DFT results

| compound | space group | functional | unit cell volume (Z = 11) [Å³] |
|---|---|---|---|
| Hf2Si3Bi2 | Pm | r2SCAN+rVV10 | 1644 |